At the PET-OMAD-S (machine-learned potential) level, rhombohedral Pb4SnCGe4 in R3m shows a unit-cell volume (hexagonal axes) of 848.5 Å³ and a number of formula units Z of 3. At the LDA level, tetragonal In2Ni8Se in P4/mmm shows a conventional cell volume of 134.3 Å³ and a number of atoms in the cell of 11. According to LDA, orthorhombic Zn3MgSe3Te in Pmm2 has a cell volume V of 190.4 Å³, a number of atoms in the cell of 8 and a volume per atom of 23.79 Å³. According to PET-OMat-S (machine-learned potential), orthorhombic Al5Ni2Cu2Si3 in Fmm2 has a cell volume V of 707.0 Å³ and a number of atoms in the cell of 48. At the GGA-PBEsol level, CsICl2 in R-3m shows a unit-cell volume (hexagonal axes, 12 atoms) of 409.9 Å³ and a volume per atom of 34.15 Å³. According to r²SCAN, Ir has a conventional cell volume of 57.18 Å³, a number of atoms in the cell of 4 and a volume per atom of 14.30 Å³. At the GGA-PBE level, hcp Pb shows a volume of the unit cell (2 atoms) of 63.73 Å³ and a volume per atom of 31.87 Å³. According to GGA-PBEsol, orthorhombic Al3Ru in Cmcm has a unit cell volume of 239.1 Å³ and a number of formula units Z of 4.